[r2SCAN+rVV10] orthorhombic CuAgLiBr₄ (Imma): distance to the next valence band of its spin = 0.00 eV